{"formula": "ilmenite-type calcium stannate", "xc": "r2SCAN", "net moment [μB/formula unit]": 0.00}
{"formula": "YCu2Si", "sg": "I4/mmm, tetragonal", "xc": "r2SCAN", "net moment [μB/formula unit]": 0.00}
{"formula": "TaReB", "sg": "P-62m, hexagonal", "xc": "PBE", "net moment [μB/formula unit]": 0.00}
{"formula": "zirconium tetrachloride (ZrCl4)", "sg": "C2/m, monoclinic", "xc": "r2SCAN+rVV10", "net moment [μB/formula unit]": 0.00}
{"formula": "Ba3ZnW2O9", "sg": "C2, monoclinic", "xc": "r2SCAN+U", "net moment [μB/formula unit]": 0.00}
{"formula": "lutetium hafnate (Lu2Hf2O7)", "sg": "C2/m, monoclinic", "xc": "r2SCAN", "net moment [μB/formula unit]": 0.00}
{"formula": "V7Fe6", "sg": "R-3m, rhombohedral", "xc": "PBE", "net moment [μB/formula unit]": 5.06}
{"formula": "rhombohedral potassium niobate", "xc": "HSEsol", "net moment [μB/formula unit]": 0.00}